{"formula": "calcite-type AlBO₃", "sg": "R3̄c", "xc": "r²SCAN0", "unit cell volume (hexagonal axes, Z = 6) [Å³]": 232.8, "volume per atom [Å³]": 7.760}
{"formula": "ZrTiTa₂Nb₄Ge₄", "sg": "Pmm2", "xc": "DFT (PBEsol)", "unit-cell volume [Å³]": 203.5, "number of formula units Z": 1}
{"formula": "FrPdO₂", "sg": "Cmcm", "xc": "HISS", "conventional cell volume (Z = 4) [Å³]": 399.7}
{"formula": "WAl₄", "sg": "Cm", "xc": "DFT (PBEsol)", "volume of the conventional unit cell [Å³]": 475.2, "number of atoms in the cell": 30}
{"formula": "Li₃CeAs₂", "sg": "P3̄m1", "xc": "DFT (PBEsol)", "unit cell volume (Z = 1) [Å³]": 106.7}
{"formula": "ScRhCu₂", "sg": "P6₃mc", "xc": "r2SCAN meta-GGA", "unit cell volume [Å³]": 121.1, "number of atoms in the cell": 8}
{"formula": "Au₂Cu", "sg": "I4/mmm", "xc": "MACE-MPA-0 (machine-learned potential)", "cell volume [Å³]": 96.79, "number of atoms in the cell": 6}
{"formula": "SrGaTcO₅", "sg": "C2/c", "xc": "r2SCAN meta-GGA", "unit-cell volume [Å³]": 420.8, "number of atoms in the cell": 32}